Calculated properties

compound; symmetry; theory; result
ZnCdO2; No. 115; HSE06; "volume of the conventional unit cell 55.84 Å³; number of formula units Z 1"
Al2Pd5Y; No. 139; r2SCAN; "volume of the conventional unit cell 251.2 Å³; number of atoms in the cell 16"
CuAu3; No. 59; HSE06; "volume of the conventional unit cell 130.8 Å³; number of formula units Z 2"
Al7InAg16B8O32; No. 82; HSE06; "volume of the conventional unit cell 1420 Å³; number of formula units Z 2; volume per atom 11.09 Å³"